Computed values

HSE06+D3 predicts that Zn3CdS4 (P-43m) has a net magnetic moment of 0.00 μB/formula unit.